We ran MS2 on MnTe (Cmcm) and found that its magnetic moment is 0.00 μB/formula unit.
We ran DFT-HSE06 on hexagonal KCuSe (P6_3/mmc, No. 194) and found that its magnetic moment is 0.00 μB/formula unit.
When orthorhombic Mn3HgS4 (Pmm2, No. 25) is calculated with DFT-HSE06 (remark: not the ground state), the magnetic moment is 15.00 μB/formula unit.
When orthorhombic lead bromochloride (Pmn2_1, No. 31) is calculated with DFT-r2SCAN, the magnetic moment is 0.00 μB/formula unit.
When TaMn5 (Cmmm) is calculated with DFT-r2SCAN (remark: doubtful; another spin order may be lower), the magnetic moment is 4.03 μB/formula unit.
We ran revPBE on monoclinic CsCrP2Se7 (C2, No. 5) (remark: other calculations of this phase find no net moment) and found that its magnetic moment is 3.00 μB/formula unit.
When rock-salt potassium bromide (Fm-3m, No. 225) is calculated with r2SCAN+rVV10, the magnetic moment is 0.00 μB/formula unit.
When orthorhombic K2CuSb (Cmcm, No. 63) is calculated with r2SCAN+rVV10, the magnetic moment is 0.00 μB/formula unit.
When hexagonal Mg2Os3Si (P6_3/mmc, No. 194) is calculated with DFT-r2SCAN, the magnetic moment is 0.00 μB/formula unit.
When hexagonal CrZnSbTe (P6_3mc, No. 186) is calculated with DFT-r2SCAN (remark: the magnetic order is undecided), the magnetic moment is 3.0 μB/formula unit.
We ran DFT-r2SCAN on monoclinic LiCuFeS2 (P2_1/m, No. 11) and found that its magnetic moment is 0.00 μB/formula unit.
We ran DFT (LDA) on tetragonal Zr2VMnGe2 (P-4m2, No. 115) (remark: other calculations of this phase find no net moment) and found that its magnetic moment is 1.02 μB/formula unit.
We ran DFT (LDA) on cubic TiCo2Mn (Fm-3m, No. 225) and found that its magnetic moment is 4.79 μB/formula unit.
We ran AM05 on monoclinic V2Mn2C3 (C2/m, No. 12) (remark: another spin order may be lower) and found that its magnetic moment is 3.90 μB/formula unit.
We ran DFT-r2SCAN on rhombohedral TlPtF6 (R-3, No. 148) and found that its magnetic moment is 0.00 μB/formula unit.
We ran DFT-r2SCAN on monoclinic Mo5Si2 (P2, No. 3) and found that its magnetic moment is 0.00 μB/formula unit.
We ran DFT-r2SCAN on orthorhombic Lu2O2(SeO3) (Cmc2_1, No. 36) and found that its magnetic moment is 0.00 μB/formula unit.
When MnP-type iridium monosilicide is calculated with HSEsol, the magnetic moment is 0.13 μB/formula unit.
We ran r2SCAN+rVV10 on rhombohedral K4Ce3ThSe8 (R-3m, No. 166) and found that its magnetic moment is 3.79 μB/formula unit.
When NaLaS2 (R-3m) is calculated with r2SCAN+rVV10, the magnetic moment is 0.00 μB/formula unit.
We ran DFT-r2SCAN on MnNiPt6 (I4/mmm) (remark: another spin order may be lower) and found that its magnetic moment is 6.34 μB/formula unit.
We ran r2SCANh on chalcopyrite zinc germanium nitride and found that its magnetic moment is 0.00 μB/formula unit.
When HfV2O4 (I41/amd) is calculated with TASK, the magnetic moment is 0.00 μB/formula unit.
When orthorhombic TiVO4 (Cmmm, No. 65) is calculated with revTPSS, the magnetic moment is 1.00 μB/formula unit.
When monoclinic AlAsSe3 (P2_1, No. 4) is calculated with r2SCAN+rVV10, the magnetic moment is 0.00 μB/formula unit.
When Rh5AuC4 (P-3) is calculated with DFT-r2SCAN, the magnetic moment is 0.00 μB/formula unit.
When RbLaCdTe3 (Cmcm) is calculated with r2SCAN+rVV10, the magnetic moment is 0.00 μB/formula unit.
We ran DFT-r2SCAN on monoclinic Ca2SnSiTe6 (C2/m, No. 12) and found that its magnetic moment is 0.00 μB/formula unit.
When Mn4Ir3RhSi4 (Pm) is calculated with DFT-PBE (remark: another spin order may be lower), the magnetic moment is 13.99 μB/formula unit.
When tetragonal Mn3Co3Pt2 (P4mm, No. 99) is calculated with DFT-PBEsol (remark: not the ground state), the magnetic moment is 16.28 μB/formula unit.
When TaNb3Mn8AlSn3 (Pm-3m) is calculated with DFT-r2SCAN, the magnetic moment is 21.9 μB/formula unit.
When Pd2ZrTe4 (P3m1) is calculated with vdW-DF-cx, the magnetic moment is 0.00 μB/formula unit.